monoclinic C2H12MoN6O4 [P2_1/m, No. 11] by r2SCAN+rVV10 => average QTAIM atomic volume of Mo 11.5 Å^3, average QTAIM atomic volume of C 4.3 Å^3, average QTAIM atomic volume of O 18.1 Å^3, average QTAIM atomic volume of N 16.6 Å^3, average QTAIM atomic volume of H 2.6 Å^3
rhombohedral BaNi2Cu [R-3m, No. 166] by r2SCAN meta-GGA => average QTAIM atomic volume of Ba 28.2 Å^3, average QTAIM atomic volume of Ni 16.6 Å^3, average QTAIM atomic volume of Cu 17.7 Å^3
tetragonal Y2Ir4AlGe3 [P-4m2, No. 115] by r2SCAN meta-GGA => average QTAIM atomic volume of Y 14.9 Å^3, average QTAIM atomic volume of Ir 24.2 Å^3, average QTAIM atomic volume of Al 6.2 Å^3, average QTAIM atomic volume of Ge 14.6 Å^3
Fe3Ni [P4/mmm] by r2SCAN meta-GGA => average QTAIM atomic volume of Fe 11.3 Å^3, average QTAIM atomic volume of Ni 12.3 Å^3
monoclinic Hg3SnTe2F6 [C2/m, No. 12] by r2SCAN+rVV10 => average QTAIM atomic volume of Hg 25.8 Å^3, average QTAIM atomic volume of Sn 9.4 Å^3, average QTAIM atomic volume of Te 31.5 Å^3, average QTAIM atomic volume of F 15.3 Å^3
monoclinic Ba8IrAu2 [C2/m, No. 12] by r2SCAN meta-GGA => average QTAIM atomic volume of Ba 50.6 Å^3, average QTAIM atomic volume of Ir 47.7 Å^3, average QTAIM atomic volume of Au 49.1 Å^3
hexagonal ZrTiCS [P-6m2, No. 187] by r2SCAN meta-GGA => average QTAIM atomic volume of Zr 12.4 Å^3, average QTAIM atomic volume of Ti 9.0 Å^3, average QTAIM atomic volume of C 14.3 Å^3, average QTAIM atomic volume of S 20.3 Å^3
monoclinic Ba3Al2P4 [C2/c, No. 15] by r2SCAN+rVV10 => average QTAIM atomic volume of Ba 28.2 Å^3, average QTAIM atomic volume of Al 6.8 Å^3, average QTAIM atomic volume of P 37.6 Å^3